Simulation summary

Sc-Ag-Al compound ScAg2Al (Fm-3m) by r²SCAN => ħω_ph at 50% of cumulative ρ(77 K) 7.4 meV